Calculated properties

| compound | space group | case | theory | mean isomer shift against Ru metal [mm/s] |
|---|---|---|---|---|
| MgZr2Ru5Si2 | P4/mbm | 99Ru Mössbauer spectrum | DFT (r2SCAN) | -0.33 |
| Ba5 Ga1 O11 Ru2 | #62 | 99Ru Mössbauer spectrum | DFT (r2SCAN) | -0.11 |
| Zr5Ru4Pd | P4/mmm | 99Ru Mössbauer spectrum | DFT (r2SCAN) | -0.01 |
| Al5 Ru4 Zn1 | #123 | 99Ru Mössbauer spectrum | DFT (r2SCAN) | -0.42 |